First-principles data

crystal, symmetry, case, functional, minimum wavelength for anomalous GVD in a waveguide [nm]
trigonal Nb4Sr5O15, "P-3c1, #165", gap: HSE06, "MPB, on r²SCAN with the gap of HSE06", 625